DFT results

Ni<sub>2</sub>PtTi in Cmcm / LAK / DOS near E<sub>F</sub> (about ±0.2 eV): 0.281 states/eV per atom
CGe<sub>3</sub>Si<sub>6</sub>Sn<sub>2</sub> in Fmm2 / DFT (r2SCAN) (remark: doubtful: the gap is so narrow that the bands may be crossed or inverted) / computed E<sub>g</sub>: 0.08 eV